cubic NbBaO3
functional: DFT (r2SCAN)
unit cell volume: 68.95 Å³
number of atoms in the cell: 5

trigonal Al2InP2As [No. 156]
functional: DFT-PBEsol
unit cell volume: 136.8 Å³
number of atoms in the cell: 6

monoclinic CuCl4 [No. 12]
functional: r²SCAN+D3(BJ)
unit cell volume (Z = 4): 513.2 Å³

orthorhombic boron nitride [No. 42]
functional: rVV10
unit cell volume (Z = 4): 72.89 Å³
volume per atom: 9.111 Å³

orthorhombic Al2InN3 [No. 36]
functional: DFT (r2SCAN)
unit cell volume: 284.9 Å³
number of atoms in the cell: 24

cubic MoTa2Zr [No. 225]
functional: r²SCAN+rVV10
unit cell volume: 287.8 Å³
number of formula units Z: 4

tetragonal Ga2AuCuY [No. 129]
functional: DFT (r2SCAN)
unit cell volume: 180.3 Å³
number of formula units Z: 2
volume per atom: 18.03 Å³

orthorhombic perovskite scandium chromite
functional: DFT (r2SCAN)
unit cell volume (20 atoms): 198.6 Å³

güggenite (MgCu2O3)
functional: r²SCAN+U+rVV10
unit cell volume (12 atoms): 117.0 Å³

tetragonal AgAuSc [No. 123]
functional: r²SCAN+SOC
unit cell volume (6 atoms): 109.8 Å³

orthorhombic Cu4Pt [No. 71]
functional: DFT-PBEsol
unit cell volume (10 atoms): 121.8 Å³

monoclinic GaIn4BAs6 [No. 6]
functional: DFT-PBEsol
unit cell volume: 294.0 Å³
number of atoms in the cell: 12

cubic Rh7Ta [No. 225]
functional: PET-MAD-S 1.6 (machine-learned potential)
unit cell volume (32 atoms): 450.7 Å³
volume per atom: 14.08 Å³

rhombohedral SnK2TeO6 [No. 146]
functional: SevenNet-l3i5 (machine-learned potential)
unit cell volume (hexagonal axes, 30 atoms): 487.0 Å³

Ti2V2Au [I4/mmm]
functional: GAM
unit cell volume (Z = 2): 157.8 Å³

cubic IrZnNaH6 [No. 216]
functional: MACE-MPA-0 (machine-learned potential)
unit cell volume: 305.4 Å³
number of formula units Z: 4